Calculated properties

r2SCAN+rVV10 predicts that C18H10F2N2O in P-1 has a nitrogen 2p occupation number per atom of 3.6, a VBM-referenced center of mass of the occupied N 2p partial DOS of -3.37 eV, a fluorine 2p occupation number per atom of 5.3 and a VBM-referenced center of mass of the occupied F 2p partial DOS of -5.90 eV. DFT (r2SCAN) gives YPt2Al3 in C2/m an yttrium 4d occupation number per atom of 1.9, an EF-referenced center of mass of the occupied Y 4d partial DOS of -2.52 eV, a platinum 5d occupation number per atom of 9.0, an EF-referenced center of mass of the occupied Pt 5d partial DOS of -4.10 eV, an aluminum 3p occupation number per atom of 2.2 and an EF-referenced center of mass of the occupied Al 3p partial DOS of -3.73 eV. DFT (r2SCAN) predicts that Au5Ca4Zn3 in Pm has a gold 5d occupation number per atom of 9.8, an EF-referenced center of mass of the occupied Au 5d partial DOS of -4.85 eV, a zinc 3d occupation number per atom of 10 and an EF-referenced center of mass of the occupied Zn 3d partial DOS of -7.52 eV. DFT (r2SCAN) gives F5NbORb2 in I4mm a fluorine 2p occupation number per atom of 5.6 and a VBM-referenced center of mass of the occupied F 2p partial DOS of -2.15 eV. DFT (r2SCAN) predicts that Ge4O9Sn in C2 has a tin 5s occupation number per atom of 1.8, a VBM-referenced center of mass of the occupied Sn 5s partial DOS of -3.15 eV, a tin 5p occupation number per atom of 0.9, a VBM-referenced center of mass of the occupied Sn 5p partial DOS of -3.30 eV, a germanium 4s occupation number per atom of 0.6 and a VBM-referenced center of mass of the occupied Ge 4s partial DOS of -8.27 eV. DFT (r2SCAN) gives La2RhCuAs2O2 in P-4m2 a copper 3d occupation number per atom of 9.7, an EF-referenced center of mass of the occupied Cu 3d partial DOS of -3.41 eV, an arsenic 4s occupation number per atom of 1.6, an EF-referenced center of mass of the occupied As 4s partial DOS of -11.68 eV, an arsenic 4p occupation number per atom of 3.7 and an EF-referenced center of mass of the occupied As 4p partial DOS of -3.67 eV. DFT (r2SCAN) gives Co2TaZn in Fm-3m a tantalum 5d occupation number per atom of 4.3, an EF-referenced center of mass of the occupied Ta 5d partial DOS of -3.11 eV, a cobalt 3d occupation number per atom of 7.9, an EF-referenced center of mass of the occupied Co 3d partial DOS of -2.55 eV, a zinc 3d occupation number per atom of 9.9 and an EF-referenced center of mass of the occupied Zn 3d partial DOS of -7.44 eV. DFT (r2SCAN) gives ReSiTa in Ima2 a tantalum 5d occupation number per atom of 4.1, an EF-referenced center of mass of the occupied Ta 5d partial DOS of -3.46 eV, a rhenium 5d occupation number per atom of 6.2, an EF-referenced center of mass of the occupied Re 5d partial DOS of -3.28 eV, a silicon 3p occupation number per atom of 2.9 and an EF-referenced center of mass of the occupied Si 3p partial DOS of -4.79 eV.